DFT results

* Ag₄Co (Ibam): MS1 net moment 0.4 μB/atom